We ran r2SCAN + SOC on BaN₃W (No. 12) (remark: The undoped crystal's own electrons and holes change the coefficient by 10 μV/K or more up to 10¹⁸ per cm³ at 900 K, and the second set's often at heavier doping and lower temperature too. Those values hang on the gap, and on giving electrons and holes the same relaxation time. r2SCAN usually makes a gap too narrow. HSE06 gives these bands a gap of 2.02 eV) and found that its thermopower S (undoped, T = 900 K) is 50 μV K⁻¹.
We ran r2SCAN meta-GGA on InLa₂Sn₂ (No. 127) and found that its La 5d partial density of states at the Fermi level per eV per La atom is 0.66, its La 4f partial density of states at the Fermi level per eV per La atom is 0.092, its In 5s partial density of states at the Fermi level per eV per In atom is 0.26, its In 5p partial density of states at the Fermi level per eV per In atom is 0.25, its Sn 5s partial density of states at the Fermi level per eV per Sn atom is 0.047 and its Sn 5p partial density of states at the Fermi level per eV per Sn atom is 0.27.
We ran r2SCAN meta-GGA on Ag₆CaSc₅ (No. 71) and found that its optical dielectric constant (real part, 633 nm) is -2.8 and its imaginary relative permittivity (2nk) at 633 nm is 7.2.
We ran r2SCAN+rVV10 shifted to the HSE06 gap on Ag₂Se₃Sn (No. 36) and found that its calculated energy difference ΔE (absorption onset minus band gap) is 0.02 eV, its E_onset (direct absorption, α = 10/μm) is 1.71 eV, its α_direct at λ = 589 nm is 16 per μm and its ideal solar cell efficiency for a 0.5 μm thick absorber with direct absorption only is 22.7 %.
We ran r2SCAN meta-GGA on KBa2ReO6 (P21/c) and found that its energy spacing of the two uppermost valence bands is 0.00 eV.
When Zr2FeAl3 (P63/mmc) is calculated with GGA-PBEsol (remark: not the ground state; doubtful), the max. atomic spin moment ms is 0.509 μB.
When AgTe₂ (No. 205) is calculated with Boltzmann equation in r2SCAN, the off-diagonal fraction κOD/κL at room temperature (BTE, r2SCAN) is 20.00 % and the mean relative phonon linewidth at room temperature (BTE, r2SCAN) is 7.00 %.
When C_Mg in MgO (No. 225) is calculated with r2SCAN with HSE06 band edges (remark: further charges may be stable), the trap level Et − Ev (2+/+) is 2.85 eV, the trap depth Ec − Et (2+/+) is 3.69 eV, the trap level Et − Ev (+/0) is 3.92 eV, the trap depth Ec − Et (+/0) is 2.62 eV, the trap level Et − Ev (0/2-) is 4.76 eV and the trap depth Ec − Et (0/2-) is 1.78 eV.
We ran r2SCAN meta-GGA on Mo₃NaO₁₀Rb (No. 62) and found that its elastic tensor component C44 is 20.9 GPa, its elastic tensor component C55 is 18.7 GPa and its elastic tensor component C66 is 13.9 GPa.
We ran r2SCAN meta-GGA on G-La2Si2O7 (P21/c) and found that its linear strain along a (%) per 1% increase in volume is 0.46, its Δb/b (%) per 1% ΔV/V is 0.28 and its percent change in lattice parameter c per 1% change in volume is 0.34.
We ran r2SCAN with HSE06's shift on glassy GeSbTe (atomic ratio Ge:Sb:Te = 42:27:31) (remark: a learned potential made the glass) and found that its n(1550 nm) is 5.246.
We ran SG4 on C₇H₅F₂NO (No. 4) (under 2 GPa) and found that its calculated lowest direct band-gap energy E_dir is 3.674 eV.
When Cu₂VZn₃ (No. 123) is calculated with r2SCAN meta-GGA, the Vzz(V) is 0.14 ×10²¹ V/m², the V quadrupolar asymmetry parameter ηQ is 0.00, the V quadrupolar coupling constant CQ (absolute value) is 0.176 MHz, the position of the highest-frequency peak in the vanadium NQR spectrum is 0.038 MHz, the Vzz(Cu) is 1.82 ×10²¹ V/m² and the Cu quadrupolar asymmetry parameter ηQ is 0.00.
We ran HSE06 hybrid DFT on the H₂LiO₃P(210) surface (No. 33) (LiH₃O₂ termination above O, from the bulk band edges) and found that its surface electron affinity is -0.3 eV.
When Ru2ZnB (Cmcm) is calculated with r2SCAN meta-GGA, the nearest-neighbour Ru–B distance is 2.13 angstrom and the nearest-neighbour Zn–B distance is 2.37 angstrom.
We ran r2SCAN+rVV10 on KCu2VCl8 (P-1) and found that its calculated minimum direct energy gap is 0.20 eV.